Calculated properties

We ran r2SCAN+rVV10 on C12H14N2OS in P-1 and found that its cell volume V is 552.0 Å³, its number of formula units Z is 2 and its volume per atom is 9.200 Å³.
We ran HSE06+D3(BJ) on Au2H2SeS in Cm and found that its unit cell volume (Z = 2) is 222.5 Å³.
When LaGdO2Te in I4mm is calculated with r²SCAN, the unit-cell volume is 211.2 Å³ and the number of atoms in the cell is 10.
We ran r²SCAN on Ru8Cu in P-3m1 and found that its volume of the conventional unit cell is 240.5 Å³ and its number of atoms in the cell is 18.
When sulvanite-type copper niobium sulfide is calculated with LDA, the volume of the unit cell is 153.4 Å³ and the number of formula units Z is 1.
When CsAcTeSe in R3m is calculated with GGA-PBEsol, the unit cell volume (hexagonal axes) is 489.5 Å³ and the number of atoms in the cell is 12.
We ran r²SCAN on Ti5NbCo6 in Immm and found that its volume of the unit cell (Z = 2) is 310.1 Å³.
We ran r²SCAN on Ga5As3S3 in Pmm2 and found that its volume of the unit cell is 251.4 Å³ and its number of atoms in the cell is 11.
When LuBiO4 in I41/a is calculated with HSE06+D3, the unit cell volume (Z = 4) is 297.1 Å³ and the volume per atom is 12.38 Å³.
We ran r²SCAN on Y2Fe9Al8 in R-3m and found that its cell volume (hexagonal axes, Z = 3) is 828.2 Å³ and its volume per atom is 14.53 Å³.
We ran r²SCAN on FeB-type hafnium monosilicide and found that its volume of the unit cell is 135.3 Å³ and its number of atoms in the cell is 8.
We ran MACE-MPA-0 (machine-learned potential) on Ba2InSbTe5 in Cmc21 and found that its unit cell volume is 1352 Å³, its number of formula units Z is 4 and its volume per atom is 37.57 Å³.